Pd2Si (space group P-62m) by revTPSS => cell volume V (Z = 3) 124.6 Å³
SrZrTi2O7 (space group C2) by optB88-vdW => conventional cell volume (22 atoms) 327.5 Å³
Hf3Pt2CoAl3 (space group P-62m) by r2SCAN => volume of the conventional unit cell (Z = 1) 150.0 Å³
Zr6CN5 (space group C2/m) by PET-MAD-S 1.6 (machine-learned potential) => unit-cell volume 295.4 Å³, number of formula units Z 2, volume per atom 12.31 Å³